Calculated properties

1. Pt₂TiMg₃ (Fd3̄m): r²SCAN imaginary dielectric function ε_2 (interband only) at 3 eV 14, imaginary dielectric function ε_2 (interband only) at 5 eV 6.8
2. MnPbBaS₃ (Cmcm): r²SCAN+rVV10 electron effective mass along [001] 0.36 m_0, conduction-band effective mass along a 2.1 m_0, electron effective mass along b 4.4 m_0
3. In₈ZnAg₃ (Pm3̄m): r²SCAN theoretical band gap E_g 0.0 eV
4. AlNi₅Se₂ (I4/mmm): r²SCAN+rVV10 d ln μ/d ln V of the magnetic moment μ 2.35, inverse volume compressibility 51.7 GPa
5. HgSb₂Se₂Cl₂ (C2/m), +1.6% biaxial strain in the (001) plane: PET-OMAD-S+D3(BJ) (machine-learned potential) strain energy 2.159 meV per atom, half-trace of the in-plane stress tensor (compression negative) 0.793 GPa
6. CuSbO₃F (P1̄): r²SCAN rms displacement u_rms of O along [100] at T = 298 K 0.104 angstrom, √⟨u_b²⟩ of O at 298 K 0.095 angstrom, root-mean-square displacement of oxygen along the c axis at 298 K 0.079 angstrom, rms displacement u_rms of F along [100] at T = 298 K 0.105 angstrom, √⟨u_b²⟩ of F at 298 K 0.088 angstrom, root-mean-square displacement of fluorine along the c axis at 298 K 0.098 angstrom
7. Rb2Pu2Br7 (Cmmm): r²SCAN+rVV10 theoretical energy gap including spin-orbit interaction 0.00 eV
8. Ba₆OSe₃S₂ (C2/m), electrons in the conduction band: HSE06+SOC largest ratio of power factor to scattering time at 600 K 28 ×10¹⁰ W/(m K² s), largest ratio of power factor to scattering time at 900 K 49 ×10¹⁰ W/(m K² s)
9. VMnCo4Si2 (R-3m): r²SCAN R(450 nm) 57 %, R(550 nm) 47 %, R(633 nm) 44 %, R(650 nm) 45 %
10. NbAlN₂ (P6₃/mmc): r²SCANh theoretical band gap E_g 1.5 eV
11. CuBiO₂ (P2₁/m): HSE06 with spin-orbit coupling where it matters conduction-band effective mass 0.50 m_0
12. AlNbRu₂ (Fm3̄m), p-type carriers: r²SCAN+SOC (remark: The undoped crystal's own electrons and holes change the coefficient by 10 μV/K or more up to 10²⁰ per cm³ at 300 K, up to 10²⁰ at 600 K and up to 10²⁰ at 900 K, and the second set's often at heavier doping and lower temperature too. Those values hang on the overlap, and on giving electrons and holes the same relaxation time. HSE06 gives these bands a gap of 0.19 eV) largest ratio of power factor to scattering time at 300 K 9.6 ×10¹⁰ W/(m K² s), largest ratio of power factor to scattering time at 600 K 36 ×10¹⁰ W/(m K² s), largest ratio of power factor to scattering time at 900 K 68 ×10¹⁰ W/(m K² s)
13. Cd2STe (I41/amd): MACE-MPA-0 (machine-learned potential) E_form -0.4 eV per atom
14. NbMoN (P4/nmm): PBEsol N(E) within ~0.2 eV of E_F 0.299 states/eV per atom, polycrystalline shear modulus in the Voigt-Reuss-Hill approximation 173.1 GPa, Young's modulus (Voigt–Reuss–Hill average) 438.2 GPa, second-order elastic constant C11 561.0 GPa, second-order elastic constant C12 214.3 GPa, second-order elastic constant C13 176.3 GPa
15. hexagonal MoS₂(0001)/PbSe(111): r²SCAN+rVV10 with HSE06 band edges E_v(MoS₂) - E_v(PbSe) -1.01 eV
16. Sr₂NI(101̄4) with a TaB₂(101̄1) overlayer, lattice match 2: r²SCAN+rVV10 with HSE06 band edges (remark: this method failed a lab check: a barrier's change between two metals on one substrate) n-type barrier height 1.54 eV, p-type barrier height 1.26 eV
17. Cd2ThS4 (Cmmm): SevenNet-l3i5 (machine-learned potential) (remark: without LO-TO splitting) ω_max(Γ) 278 cm⁻¹
18. FeInF5 (Immm): HSE06 theoretical minimum direct band gap 3.12 eV
19. Pr2Ni2In (P4/mbm): r²SCAN imaginary dielectric function ε_2 (interband only) at 3 eV 13, imaginary dielectric function ε_2 (interband only) at 5 eV 6.6
20. bixbyite In2O3 (Ia-3), vacancy of O next to interstitial H: r²SCAN metastable (3+/2+) charge transition level above the VBM 1.42 eV
21. AgMg2GaTe4 (I-42m): r²SCAN+rVV10 r2SCAN Boltzmann-transport lattice thermal conductivity κ_l along the best-conducting direction at 300 K 2.59 W m⁻¹ K⁻¹
22. NiRhPtZn (I-4m2): r²SCAN Ni–Pt nearest-neighbor distance 2.61 angstrom, Ni–Rh nearest-neighbor distance 2.61 angstrom, Rh–Zn nearest-neighbor distance 2.61 angstrom
23. brannerite-type ZnV2O6 (C2/m): r²SCAN phonon cut-off frequency ν_max 987 cm⁻¹, highest zone-center longitudinal optical phonon frequency 987 cm⁻¹, phonon band centre 398 cm⁻¹, θ_D (from mean phonon frequency) 763 K, largest phonon band gap 0 cm⁻¹, zero-point energy correction 74.0 meV per atom
24. alpha-quartz germanium dioxide, +3% biaxial strain in the (0001) plane, other dimensions held: r²SCAN ⟨d_NN⟩ 1.746 angstrom, smallest first-neighbour distance of oxygen 1.746 angstrom, d_max from O to its first coordination shell 1.750 angstrom